Sc3SbO7 in C2221, no. 20 | r²SCAN (remark: has imaginary modes) | electronic permittivity 4.39 | refractive index 2.10 | birefringence 0.019 | reflectance below the gap 0.125 | electronic polarisability 16.0 Å³ per formula unit | highest polar longitudinal frequency 880 cm-1
Sn3PS4F3 in R3, no. 146 | HSE | electronic permittivity 4.18 | refractive index 2.05 | birefringence 0.157 | reflectance below the gap 0.118 | electronic polarisability 35.1 Å³ per formula unit